formula  functional  remark  calculated bandgap energy with band tails omitted [eV]
amorphous arsenic-sulfur (48 at.% As and 52 at.% S)  DFT-HSE06  a learned potential made the glass  2.426
amorphous germanium-silicon-tellurium-selenium (39 at.% Ge, 8 at.% Si, 31.3 at.% Te and 21.7 at.% Se)  DFT-HSE06  a learned potential made the glass  1.576
amorphous germanium-silicon-tellurium (29 at.% Ge, 9 at.% Si and 62 at.% Te)  DFT-HSE06  a learned potential made the glass  1.295
amorphous Si16As13Se71  DFT-HSE06  a learned potential made the glass  2.565
amorphous As33Si19Te48  DFT-HSE06  a learned potential made the glass  1.535
amorphous Ge36Te64  DFT-HSE06  a learned potential made the glass  1.187
amorphous antimony-tellurium (18 at.% Sb and 82 at.% Te)  DFT-HSE06  a learned potential made the glass  1.102
amorphous germanium-silicon-antimony-tellurium-sulfur (10 at.% Ge, 13 at.% Si, 10 at.% Sb, 34.8 at.% Te and 32.2 at.% S)  DFT-HSE06  a learned potential made the glass  1.890